Calculations on Sr$_2$LaTaSe$_6$ in R$\bar{3}$ with PBEsol yield a conventional cell volume (hexagonal axes, Z = 3) of 874.0 Å³.